DFT results

With HSE12, we obtain for a sheet of GaTeSiAs a calculated minimum direct band gap of 2.203 eV.
With r2SCAN, we obtain for intermetallic Zr3Ru2In (space group P4/mmm) an absorptive part ε_2 of the interband dielectric function averaged from 800 to 2500 nm of 38.
Calculations on intermetallic Ni8In2Bi (space group P4/mmm) with r2SCAN yield a ΔH_f of 0.04 eV per atom.
With HSE06, we obtain for amorphous Si0.72Ta0.28O1.89N0.16 (remark: a learned potential made the glass) a calculated bandgap energy with band tails included of 4.382 eV.
Calculations on Sc2ZrAl (space group I4/mmm) with r2SCAN yield a ΔH_f of -0.23 eV per atom.
With HSE06+SOC, we obtain for electrons in Ag2SnSeS2 (space group Cmc2_1) an absolute Seebeck coefficient S(T = 300 K) at doping level N = 1e+18 cm⁻³ of -250 μV K⁻¹, an absolute Seebeck coefficient S(T = 300 K) at doping level N = 1e+19 cm⁻³ of -93 μV K⁻¹ and an absolute Seebeck coefficient S(T = 300 K) at doping level N = 1e+20 cm⁻³ of -26 μV K⁻¹.
With r2SCAN+U, we obtain for the magnesium iron oxide Mg6FeO8 (space group Fm-3m) a magnetic moment per atom of 0.00 μ_B/atom.
With HSE06, we obtain for MgSi8C8 (space group R-3m) a calculated min. direct gap of 3.69 eV.
Calculations on the junction between KTaO3 and Ba0.5Ca0.5SnO3 grown on SrZr0.5Sn0.5O3(001) with a dielectric-dependent hybrid+SOC (remark: this method failed a lab check: barrier for electrons) yield a conduction-band offset (Ba0.5Ca0.5SnO3 minus KTaO3) of -0.255 eV.
Calculations on intermetallic Mn2RhPd9 (space group P4/mmm) with r2SCAN yield a magnetic moment per atom of 1.04 μ_B/atom.
Calculations on the rubidium bismuth fluoride RbBi2F8 (space group C2/m) with r2SCAN yield a ΔH_f of -2.54 eV per atom.
With HSE06+D3(BJ), we obtain for ReMo3S7Se (space group P3m1) a ΔH_f of -0.87 eV per atom.